hauerite (MnS2) (space group Pa-3) | GGA-PBEsol | volume of the unit cell (12 atoms): 161.0 Å³
RbNa2TaSe4 (space group I-42m) | SCAN+rVV10 | volume of the unit cell (16 atoms): 490.8 Å³
NaLuS₂ (space group R3̄m, rhombohedral) | GGA-PBE | volume of the unit cell (hexagonal axes, 12 atoms): 264.6 Å³
BaCaCuGaO₃Se (space group P4/nmm, tetragonal) | HSE06+D3 | volume of the unit cell (16 atoms): 233.6 Å³ | volume per atom: 14.60 Å³
La₃LuO₆ (space group Cm, monoclinic) | SevenNet-l3i5 (machine-learned potential) | volume of the unit cell: 320.0 Å³ | number of formula units Z: 2
Ca₂MgNSb (space group P4/mmm, tetragonal) | GGA-PBEsol | volume of the unit cell (Z = 1): 101.3 Å³ | volume per atom: 20.27 Å³
GaGeS (space group C2/m) | r2SCAN+D3(BJ) | volume of the unit cell (Z = 4): 266.3 Å³
TaGa₂Al (space group I4̄m2, tetragonal) | PET-OMat-S (machine-learned potential) | volume of the unit cell (Z = 2): 127.8 Å³
Cr₄SiS₈ (space group F4̄3m, cubic) | r2SCAN+U | volume of the unit cell (Z = 4): 969.3 Å³
TaNbMoSi6 (space group P2) | PET-OMat-S (machine-learned potential) | volume of the unit cell (9 atoms): 128.9 Å³ | volume per atom: 14.32 Å³
Ga₄AlN₂As₃ (space group R3m, rhombohedral) | r²SCAN | volume of the unit cell (hexagonal axes): 531.7 Å³ | number of atoms in the cell: 30
CsKSi₂H₆ (space group R3̄m, rhombohedral) | GGA-PBE | volume of the unit cell (hexagonal axes): 653.1 Å³ | number of atoms in the cell: 30